ScIn$_3$S$_6$ [I4$_1$/amd, No. 141] was studied in HSE06, where its total magnetic moment per formula unit equals 0.00 μ_B. Within HSE06, La$_3$CrO [Pm-3m, No. 221] (remark: another spin order may be lower) is found to have a total magnetic moment per formula unit of 4.08 μ_B.